Computed values

[r²SCAN] Mg5Cu6Al (Immm, orthorhombic): average Bader volume of Mg = 5.8 Å3, average Bader volume of Cu = 23.1 Å3, average Bader volume of Al = 9.7 Å3
[r²SCAN] Mg2NbB6 (P6/mmm): CIE 1976 lightness = 71, CIELAB red-green coordinate a* = 0.00, CIELAB yellow-blue coordinate b* = 1, CIELAB chroma C* = 1
[r²SCAN] LaRh6Ge3Sb (P-6m2, hexagonal): stiffness matrix element C11 = 277 GPa, stiffness matrix element C12 = 126 GPa, stiffness matrix element C13 = 141 GPa, stiffness matrix element C33 = 254 GPa, stiffness matrix element C44 = 78.5 GPa
[r²SCAN] CaAu2Sn (P63/mmc): real part of the relative permittivity at 633 nm = -7.9, imaginary part of the relative permittivity at 633 nm = 6.9
[r²SCAN+U] ZnFeO(PO4) (Cc, monoclinic): 2p-projected electron count per O site in the occupied bands = 5.2, O 2p-band center vs. VBM (occupied states) = -3.46 eV
[rev-vdW-DF2] CsCl-type TlBr (Pm-3m, cubic): elastic constant C33 = 41.3 GPa, elastic constant C44 = 9.7 GPa, elastic constant C66 = 9.7 GPa [experiment: C44 = 7.57 GPa (cubic, single crystal, 298 K)]
[r²SCAN+rVV10] RbLiPm2Se4 (Cmcm): volume = 28 A^3/atom
[r²SCAN] orthorhombic CaZrO3 (Pnma, orthorhombic): 1D RMS atomic displacement (O, 0 K) = 5.8 pm, 1D RMS atomic displacement (O, 300 K) = 8.5 pm, 1D RMS atomic displacement (Ca, 0 K) = 4.9 pm, 1D RMS atomic displacement (Ca, 300 K) = 8.6 pm, 1D RMS atomic displacement (Zr, 0 K) = 3.2 pm, 1D RMS atomic displacement (Zr, 300 K) = 5.8 pm
[r²SCAN+rVV10] PuO2(NO3) (Imm2, orthorhombic): volume = 14 A^3/atom
[r²SCAN+rVV10] CsPbYI6 (P312, trigonal): principal EFG component Vzz at the Y site = -1.12 ×10²¹ V/m², EFG asymmetry (Y) = 0.00, principal EFG component Vzz at the I site = -16.2 ×10²¹ V/m², EFG asymmetry (I) = 0.47, magnitude of the I quadrupole coupling constant = 269 MHz, frequency of the uppermost I NQR line = 77.8 MHz
[r²SCAN] zinc-blende ZnSe (F-43m), Al on Zn's site next to In on Zn's site: ε(0/2+) − Ev = 1.78 eV
[TASK] Cd3HgS2Se2 (R3m, rhombohedral): effective mass of electrons = 0.14 m_0